DFT results

formula, space group, method, remark, result, measured
CaAgCu2F8, I-4, r2SCAN, -, density 4.65 g/cm³, -
Ba4Al6O12(O2), R3m, r2SCAN, -, density 3.76 g/cm³; cohesive energy 6.05 eV/atom, -
Ba2Ni2Sn, "C2/c, No. 15", r2SCAN, -, density 6.625 g/cm³; mean distance to the nearest neighbour 2.848 Å; lattice constant a 10.15 Å; lattice constant b 6.254 Å; lattice constant c 8.258 Å; β of the conventional cell 102.4 °, -
Fe5Ga2Si, "I4/mmm, No. 139", r2SCAN, -, density 7.58 g/cm³; energy above competing phases 46 meV/atom; cohesive energy 4.33 eV/atom; states at Fermi level 0.54 per eV per atom, -
Pd5Ge, "R32, No. 155", r2SCAN, -, density 11.31 g/cm³; mean distance to the nearest neighbour 2.732 Å; lattice constant a 4.745 Å; lattice constant c 13.66 Å; mean distance from the Ge site to its 12 nearest neighbours 2.754 Å, -
Cr5CoSi2, "P-4m2, No. 115", r2SCAN, -, density 6.91 g/cm³; energy above competing phases 136 meV/atom; cohesive energy 4.02 eV/atom; states at Fermi level 0.83 per eV per atom, -
CsAg4I5, P213, r2SCAN+rVV10, -, density 5.46 g/cm³; energy above competing phases 6 meV/atom; cohesive energy 2.65 eV/atom, -
U2Co2Au5Ge4, I4/mmm, r2SCAN, -, density 12.93 g/cm³; energy above competing phases 55 meV/atom; cohesive energy 4.32 eV/atom; states at Fermi level 0.64 per eV per atom, -
Cu3PS4, Pmn21, r2SCAN+rVV10, -, density 4.29 g/cm³; energy above competing phases -70 meV/atom; cohesive energy 3.91 eV/atom, -
Co8Si, "I4/mmm, No. 139", r2SCAN, -, density 8.50 g/cm³; cohesive energy 4.75 eV/atom; states at Fermi level 0.61 per eV per atom, -
Ba24Zr3TcO31Cl, "P4mm, No. 99", r2SCAN, -, density 5.57 g/cm³; energy above competing phases 82 meV/atom; cohesive energy 5.57 eV/atom, -
Sr3LaSi8, "P-4m2, No. 115", r2SCAN, -, density 3.84 g/cm³; energy above competing phases 3 meV/atom; cohesive energy 4.38 eV/atom; states at Fermi level 0.26 per eV per atom, -
SmSbS, "P4/nmm, No. 129", r2SCAN, -, density 6.78 g/cm³; energy above competing phases -25 meV/atom; states at Fermi level 0.07 per eV per atom, -
VCr2C2, "Cmcm, No. 63", r2SCAN, -, density 6.17 g/cm³; energy above competing phases 78 meV/atom; cohesive energy 5.53 eV/atom; states at Fermi level 0.59 per eV per atom, -
iron(III) iodide (FeI3), "Fd-3m, No. 227", r2SCAN+U+rVV10, -, density 3.84 g/cm³; energy above competing phases 222 meV/atom, -
"amorphous SiMgOxNy (Si:Mg = 60:40, O:N = 56:44)", -, r2SCAN+rVV10, a learned potential made the glass, density 2.831 g/cm³; Young's modulus 141.216 GPa; mean coordination of the cations 4.266; mean bond length 1.859 Å; formation energy -2.120 eV/atom, -
Sn4Se5, "I4/m, No. 87", PBEsol, -, density 6.009 g/cm³; mean distance to the nearest neighbour 2.804 Å; lattice constant a 9.097 Å; lattice constant c 5.808 Å; mean distance from the Se site to its first shell of neighbours 2.884 Å, -
A15 W3Si, "Pm-3n, No. 223", r2SCAN, -, density 16.22 g/cm³; cohesive energy 7.20 eV/atom; states at Fermi level 0.382 per eV per atom, density = 16.2 g/cm³ (X-ray)
ZnRu2O5, "Imm2, No. 44", r2SCAN, -, density 6.75 g/cm³; energy above competing phases 130 meV/atom; cohesive energy 4.71 eV/atom; states at Fermi level 0.38 per eV per atom, -
FeSO4, Pnma, r2SCAN+U, -, density 3.53 g/cm³; energy above competing phases -63 meV/atom, FeSO4 (phase not stated): density = 3.65 g/cm³
amorphous Bi0.63W0.37O2.055, -, r2SCAN+rVV10, a learned potential made the glass, density 7.712 g/cm³; Young's modulus 43.3 GPa; mean coordination of the cations 5.44; mean bond length 2.149 Å; formation energy -1.83 eV/atom, -
Tl2CO3, C2/m, r2SCAN+rVV10, -, density 7.58 g/cm³; energy above competing phases -172 meV/atom; cohesive energy 4.71 eV/atom, "density = 7.11 g/cm³ (monoclinic, 298 K)"
AuGeSe3, "P21/m, No. 11", r2SCAN+rVV10, -, density 6.61 g/cm³; energy above competing phases 16 meV/atom; cohesive energy 3.40 eV/atom, -
Sc3As2, Pnma, r2SCAN, -, density 4.60 g/cm³; energy above competing phases 9 meV/atom; cohesive energy 4.87 eV/atom; states at Fermi level 0.64 per eV per atom, -
Sc3Ni6Ge2, "Im-3m, No. 229", r2SCAN, -, density 6.82 g/cm³; energy above competing phases 20 meV/atom; cohesive energy 4.94 eV/atom; states at Fermi level 0.53 per eV per atom, -
CaTiC, Cmme, r2SCAN, -, density 2.63 g/cm³; energy above competing phases 39 meV/atom; cohesive energy 5.41 eV/atom; states at Fermi level 0.59 per eV per atom, -
MgNi3Si2, "P6/mmm, No. 191", r2SCAN, -, density 5.56 g/cm³; energy above competing phases 34 meV/atom; cohesive energy 4.63 eV/atom; states at Fermi level 0.55 per eV per atom, -
ordered Hf0.5Zr2.5N4, "P21/m, No. 11", r2SCAN, -, density 7.17 g/cm³; energy above competing phases -3 meV/atom; cohesive energy 7.05 eV/atom, -
TiWC2, "P63/mmc, No. 194", PBEsol, -, density 10.68 g/cm³; energy above competing phases 7 meV/atom; states at Fermi level 0.10 per eV per atom, -
amorphous W50B40Ti10, -, r2SCAN, a learned potential made the glass, density 13.8 g/cm³, -
Ga2GeO5, "P-1, No. 2", r2SCAN, -, density 5.74 g/cm³; energy above competing phases 12 meV/atom; cohesive energy 4.94 eV/atom, Ga2GeO5 (Pnnm): density = 4.98 g/cm³
KZrS2F, P21/m, r2SCAN, -, density 3.05 g/cm³; energy above competing phases -17 meV/atom; cohesive energy 5.04 eV/atom, -